{"formula": "Aurivillius-phase SrBi2Ta2O9", "sg": "Cmc21", "xc": "HSE06 (on a learned potential's structures, which DFT didn't relax again where its forces were small, with any size correction from that potential's own relaxations, and in HSE06's lattice)", "O vacancy migration barrier along the lowest-energy path (HSE06) [eV]": 0.51}